First-principles data

formula  symmetry  functional  electric field gradient Vzz at Ca [×10²¹ V/m²]  (Vxx − Vyy)/Vzz at the Ca site  abs(CQ) for Ca [MHz]  Ca NQR frequency ν_NQR (highest line) [MHz]  electric field gradient Vzz at Si [×10²¹ V/m²]  (Vxx − Vyy)/Vzz at the Si site
CaCu₄Si₂  Cmmm  r²SCAN  0.26  0.66  0.253  0.052  2.64  0.02